r2SCAN meta-GGA gives Cr1 Mo7 O48 Rb8 Sb8 (space group Cm, no. 8) a volume of the conventional unit cell of 2193 Å³ and a number of formula units Z of 2.
DFT (PBEsol) predicts that Mn1 Rb2 S4 Sn1 (space group I-42m, no. 121) has a volume of the conventional unit cell of 412.4 Å³ and a number of atoms in the cell of 16.